Calculated properties

hafnium titanium nitride HfTi4N5 (space group I4/mmm, No. 139) | DFT-r2SCAN | volume of the unit cell: 200.0 Å³ | number of formula units Z: 2
cobalt zirconium tantalum nitride Co2Zr2TaN5 (space group P-1, No. 2) | DFT-r2SCAN | conventional cell volume (160 atoms): 1885 Å³